Simulation summary

Hf2TaSe3Te3 (P3m1, trigonal) by HSE06+D3(BJ) => unit cell volume (9 atoms) 219.8 Å³
VCO4 (Cmm2, orthorhombic) by r²SCAN+D4 => unit cell volume 321.8 Å³, number of atoms in the cell 24, volume per atom 13.41 Å³
technetium silicide (Tc5Si3) (Pbam, orthorhombic) by r2SCAN meta-GGA => volume of the conventional unit cell (16 atoms) 212.8 Å³, volume per atom 13.30 Å³
ScFe2GeC (Cmcm) by r2SCAN meta-GGA => unit cell volume (20 atoms) 255.0 Å³